LuLi3Ag2 in C2/m, No. 12 | GGA-PBEsol | cell volume (Z = 2) 222.4 Å³ | volume per atom 18.53 Å³
C6H18Si2Se in C2/c | PET-MAD-S 1.6+D3(BJ) (machine-learned potential) | cell volume V 1092 Å³ | number of atoms in the cell 108